First-principles data

AuPtO$_{4}$ (P2$_{1}$/c) by DFT (r2SCAN) → unit-cell volume 132.6 Å³, number of atoms in the cell 12
double perovskite InNaCs$_{2}$Br$_{6}$ by BEEF-vdW → cell volume (40 atoms) 1502 Å³
Tl$_{2}$AsGeH (P2$_{1}$/m) by rev-vdW-DF2 → unit-cell volume 237.9 Å³, number of formula units Z 2
SnSi$_{3}$ (Pmmn) by hybrid DFT (HSE06) → cell volume V 186.7 Å³, number of formula units Z 2